Calculated properties

According to DFT-r2SCAN, body-centered cubic lanthanum has a unit cell volume (2 atoms) of 77.18 Å³.

According to DFT-r2SCAN, Y₂Pd₆B (Fm3̄m, no. 225) has a unit cell volume of 582.8 Å³, a number of formula units Z of 4 and a volume per atom of 16.19 Å³.

At the DFT-PBEsol level, fluorite titanium dioxide (Fm3̄m, no. 225) shows a conventional cell volume of 108.7 Å³, a number of atoms in the cell of 12 and a volume per atom of 9.059 Å³.

At the DFT-PBEsol level, La₄SiSbSe₂ (Imma, no. 74) shows a unit cell volume of 936.5 Å³ and a number of formula units Z of 4.

According to DFT-PBEsol, MoNAs (C2/m) has a unit cell volume (12 atoms) of 161.5 Å³.

At the DFT-r2SCAN level, Ni₂CuB (Cmcm, no. 63) shows a unit-cell volume of 150.7 Å³ and a number of atoms in the cell of 16.

At the DFT-r2SCAN level, TaCrAlC (P-3m1) shows a conventional cell volume (8 atoms) of 101.4 Å³.

According to DFT-r2SCAN, ZrTiTa₂Si₄Ge₄ (Pmm2, no. 25) has a cell volume V of 199.4 Å³ and a number of formula units Z of 1.